Simulation summary

Q: What does r²SCAN with HSE06's shift give for amorphous Ge26Sb13Te55S6 (remark: a learned potential made the glass)?
A: The n(1550 nm) is 4.503.